Calculated properties

PBEsol gives Mo2W [P-1, #2] a unit cell volume of 92.91 Å³, a number of formula units Z of 2 and a volume per atom of 15.48 Å³.
r2SCAN predicts that TaNbCo4 [Cmc21] (remark: doubtful) has a unit-cell volume of 311.6 Å³, a number of formula units Z of 4 and a volume per atom of 12.98 Å³.
r2SCAN+U predicts that VNa3NF5 [P-1, #2] has a unit-cell volume of 324.2 Å³ and a number of atoms in the cell of 20.
r2SCAN gives ScIrPtGa [Pmmm] a cell volume V of 61.96 Å³ and a number of atoms in the cell of 4.
vdW-DF-cx predicts that NiCuAg2Hf8 [I4/mmm, #139] has a unit cell volume (24 atoms) of 454.5 Å³.
vdW-DF2 predicts that ordered Ba0.5Sr0.5PbBr4 [P-1, #2] has a conventional cell volume (12 atoms) of 482.7 Å³.
BEEF-vdW gives V4Pt [C2/m] a volume of the unit cell (Z = 2) of 138.1 Å³.
r2SCAN+U predicts that Mn2Ba3O7 [I4/mmm, #139] has a unit cell volume of 324.5 Å³ and a number of atoms in the cell of 24.
LDA gives AlIrU [P-62m, #189] a unit cell volume (9 atoms) of 159.9 Å³.
r2SCAN predicts that ZrTaAlC [P-6m2] has a conventional cell volume (Z = 2) of 125.0 Å³.
r2SCAN predicts that LaTa2NbN6 [C2/m] has a unit cell volume (40 atoms) of 526.8 Å³.
r2SCAN gives CsTlTeSe2 [C2/m] a unit cell volume (Z = 4) of 743.3 Å³.
PBEsol predicts that CsI2 [C2/m, #12] has a unit cell volume (12 atoms) of 623.8 Å³.
r2SCAN gives AlZrHf [P63/mmc, #194] a unit cell volume (Z = 2) of 120.9 Å³.
HSE06 gives PdBaSe [Cmcm, #63] a unit cell volume (12 atoms) of 307.4 Å³.
PET-OMat-S (machine-learned potential) gives PdNiAuIn [Pmmm] a unit-cell volume (4 atoms) of 64.09 Å³ and a volume per atom of 16.02 Å³.
MACE-MPA-0 (machine-learned potential) gives Cr2FeTe4 [Fd-3m, #227] a unit cell volume of 1454 Å³ and a number of formula units Z of 8.
r2SCAN gives HfNi [R-3m, #166] a volume of the unit cell (hexagonal axes, 6 atoms) of 100.7 Å³.
r2SCAN+rVV10 gives iron(III) niobate [Pnc2, #30] a unit cell volume (12 atoms) of 129.6 Å³ and a volume per atom of 10.80 Å³.
MACE-MPA-0 (machine-learned potential) gives GaNiCuBa [R3m, #160] a conventional cell volume (hexagonal axes) of 274.4 Å³ and a number of atoms in the cell of 12.
HSE06 gives CuCaAs [P4/nmm, #129] a unit-cell volume (Z = 2) of 118.3 Å³.
r2SCAN predicts that ScY15La4 [P4/mmm, #123] has a cell volume V of 681.8 Å³ and a number of atoms in the cell of 20.
PBEsol gives CPb3 [Pm, #6] a volume of the conventional unit cell (12 atoms) of 342.6 Å³.
r2SCAN predicts that Ac2BeSiO6 [Fm-3m] has a unit cell volume of 437.2 Å³, a number of formula units Z of 4 and a volume per atom of 10.93 Å³.
HSEsol gives silver iodide [Cm, #8] a unit cell volume of 802.6 Å³, a number of atoms in the cell of 24 and a volume per atom of 33.44 Å³.
PET-OMat-S (machine-learned potential) predicts that SnMn3N [R-3m, #166] (remark: doubtful) has a unit cell volume (hexagonal axes, Z = 3) of 184.9 Å³.
PBEsol gives Nb4AuSiC2 [P-6m2] a unit cell volume (Z = 1) of 113.4 Å³.
r2SCAN+U gives NiMnCrO4 [Imma] a unit cell volume of 294.3 Å³, a number of atoms in the cell of 28 and a volume per atom of 10.51 Å³.
r2SCAN gives TaAgRb2S4 [Fddd, #70] a unit cell volume (64 atoms) of 1937 Å³.
LDA predicts that Mg2CaPAs [P3m1, #156] has a cell volume V (5 atoms) of 106.3 Å³.
PBEsol gives IrNbTa2 [Fm-3m, #225] a volume of the conventional unit cell (Z = 4) of 262.2 Å³.
r2SCAN gives Sn3Ru4Sc [I4/mmm, #139] a volume of the unit cell of 259.8 Å³, a number of formula units Z of 2 and a volume per atom of 16.24 Å³.